{"compound": "tetragonal Mo2TaWN2", "space_group": "P4mm", "method": "r2SCAN+SOC", "volume of the conventional unit cell (Z = 1) [Å³]": 72.79, "volume per atom [Å³]": 12.13}
{"compound": "SO3", "space_group": "P31", "method": "r2SCAN+rVV10", "volume of the conventional unit cell (Z = 3) [Å³]": 154.2, "volume per atom [Å³]": 12.85}
{"compound": "tetragonal TiNbO4", "space_group": "P-4m2", "method": "PBE", "volume of the conventional unit cell (Z = 1) [Å³]": 63.35}
{"compound": "orthorhombic Rb3VO2S2", "space_group": "Fmm2", "method": "r2SCAN+rVV10", "volume of the conventional unit cell (Z = 4) [Å³]": 834.6}
{"compound": "monoclinic Ti3GeO8", "space_group": "P2/m", "method": "r2SCAN", "volume of the conventional unit cell (Z = 1) [Å³]": 121.7, "volume per atom [Å³]": 10.14}
{"compound": "hexagonal Bi2Si3S9", "space_group": "P6_3/m", "method": "HSE06", "volume of the conventional unit cell (Z = 2) [Å³]": 756.2}
{"compound": "monoclinic Rb2Cr2US6", "space_group": "C2/m", "method": "r2SCAN+rVV10", "volume of the conventional unit cell (Z = 2) [Å³]": 543.4}
{"compound": "Nb3CN2", "space_group": "Ima2", "method": "SevenNet-0 (machine-learned potential)", "volume of the conventional unit cell (24 atoms) [Å³]": 288.5}
{"compound": "orthorhombic MgZrCu3", "space_group": "Cmcm", "method": "r2SCAN", "volume of the conventional unit cell [Å³]": 307.4, "number of atoms in the cell": 20}
{"compound": "orthorhombic SnO", "space_group": "Pca2_1", "method": "r2SCAN+rVV10", "volume of the conventional unit cell (8 atoms) [Å³]": 151.6}
{"compound": "wurtzite ZnS", "space_group": "P63mc", "method": "PBE+D3", "volume of the conventional unit cell (4 atoms) [Å³]": 78.05}
{"compound": "Na2AgSb", "space_group": "Cmcm", "method": "r2SCAN", "volume of the conventional unit cell [Å³]": 419.5, "number of formula units Z": 4}
{"compound": "rhombohedral CoNi4AsTe2", "space_group": "R-3m", "method": "r2SCAN", "volume of the conventional unit cell (hexagonal axes) [Å³]": 364.3, "number of formula units Z": 3}
{"compound": "γ-MgH2", "space_group": "Pbcn", "method": "r2SCAN+rVV10", "volume of the conventional unit cell (Z = 4) [Å³]": 117.8}
{"compound": "orthorhombic PbBi7O8Cl8", "space_group": "Pmm2", "method": "HSE06+D3", "volume of the conventional unit cell [Å³]": 871.2, "number of atoms in the cell": 48}
{"compound": "GaBP2", "space_group": "P3m1", "method": "optB88-vdW", "volume of the conventional unit cell [Å³]": 128.6, "number of atoms in the cell": 8, "volume per atom [Å³]": 16.07}
{"compound": "CoSi", "space_group": "Pnma", "method": "PBE+rVV10L", "volume of the conventional unit cell [Å³]": 92.45, "number of formula units Z": 4}
{"compound": "orthorhombic CaInCl3", "space_group": "Cmcm", "method": "r2SCAN", "volume of the conventional unit cell [Å³]": 571.4, "number of formula units Z": 4}
{"compound": "monoclinic TaOIBrCl", "space_group": "C2/m", "method": "r2SCAN+rVV10", "volume of the conventional unit cell (20 atoms) [Å³]": 531.0}
{"compound": "orthorhombic Mg2NiGa3", "space_group": "Pmm2", "method": "PBEsol", "volume of the conventional unit cell (6 atoms) [Å³]": 98.20, "volume per atom [Å³]": 16.37}
{"compound": "hexagonal SrCuAg", "space_group": "P-6m2", "method": "r2SCAN", "volume of the conventional unit cell (3 atoms) [Å³]": 73.07}
{"compound": "tetragonal Li4NF", "space_group": "I4_1/a", "method": "HSE06", "volume of the conventional unit cell (24 atoms) [Å³]": 228.5, "volume per atom [Å³]": 9.520}
{"compound": "orthorhombic BaZnO2", "space_group": "Cmcm", "method": "PBEsol+D3", "volume of the conventional unit cell (Z = 4) [Å³]": 240.6, "volume per atom [Å³]": 15.04}
{"compound": "orthorhombic LuAuSe2", "space_group": "Pnma", "method": "r2SCAN+rVV10", "volume of the conventional unit cell [Å³]": 400.0, "number of atoms in the cell": 16, "volume per atom [Å³]": 25.00}